First-principles data

With r2SCAN meta-GGA, we obtain for tetragonal IrAu₈ in No. 139 a volume of the unit cell of 308.0 Å³ and a number of formula units Z of 2. Calculations on monoclinic CuPdCo₈Ni in No. 8 with r2SCAN meta-GGA yield a volume of the unit cell (22 atoms) of 247.8 Å³.